DFT results

## Ir₂RhMgSc₄ (space group R3̄m)
r2SCAN meta-GGA results
real part of the relative permittivity at 633 nm: -5.2
dielectric loss factor ε″ at 633 nm wavelength: 17